fluorite CaF2, hydrogen-yttrium pair (H_{i}–Y_{Ca}) by r2SCAN meta-GGA (remark: the host may rearrange around Y_Ca–H_i(-2); the host may rearrange around Y_Ca(-1)) → binding energy (positive if they attract) (Y_Ca(-1) + H_i(-1) → Y_Ca–H_i(-2)) -0.03 eV
magnesium indium tin arsenide MgIn2SnAs4 in I-42m, no. 121 by r2SCAN+rVV10 → mean on site force constant (Mg) 96 N/m, mean on site force constant (In) 130 N/m, mean on site force constant (Sn) 167 N/m, mean on site force constant (As) 146 N/m
yttrium scandium silver carbide YSc2AgC in P4/mmm, no. 123 by r2SCAN meta-GGA → field gradient Vzz (Y) -18.0 ×10²¹ V/m², field gradient's asymmetry (Y) 0.00, field gradient Vzz (Sc) -12.7 ×10²¹ V/m², field gradient's asymmetry (Sc) 0.03, quadrupole coupling size (Sc) 67.8 MHz, highest NQR line (Sc) 14.5 MHz
intermetallic CaIrZn3 in P4/nmm, no. 129, Cu as a dilute alloying solute by r2SCAN meta-GGA (remark: it replaces Ir) → heat of solution at saturation 0.08 eV, change of volume -3.7 Å³ per solute atom